Simulation summary

We ran r²SCAN on the 193Ir Mössbauer spectrum of Mn3IrSi [P213] and found that its δ(Ir) relative to metallic Ir is 0.74 mm/s.

When the 193Ir nuclear gamma resonance (NGR) spectrum of Ni3Ir2B2 [C2/m] is calculated with r²SCAN, the δ(Ir) relative to metallic Ir is -0.57 mm/s.